DFT results

Formula	Space group	Theory	Result
NdGeBi	Cmcm	PBEsol	conventional cell volume 312.3 Å³; number of formula units Z 4; volume per atom 26.02 Å³
TlReO$_4$	P-1	r²SCAN+rVV10	conventional cell volume (Z = 2) 203.8 Å³
BaLu$_2$S$_4$	Pnma	r²SCAN	conventional cell volume (Z = 4) 689.1 Å³
Cd$_2$SeTe	Pmc2$_1$	HSE06	conventional cell volume 256.6 Å³; number of formula units Z 2; volume per atom 32.07 Å³
Sr$_3$Zn$_4$	Immm	HSE06	conventional cell volume (Z = 2) 421.5 Å³
Fe3AlC	R-3m	r²SCAN	conventional cell volume (hexagonal axes) 166.5 Å³; number of atoms in the cell 15
In$_2$SCl$_3$	R-3m	r²SCAN+rVV10	conventional cell volume (hexagonal axes, Z = 6) 938.9 Å³
ScAg$_2$Zn	Fm-3m	HISS	conventional cell volume (Z = 4) 284.3 Å³; volume per atom 17.77 Å³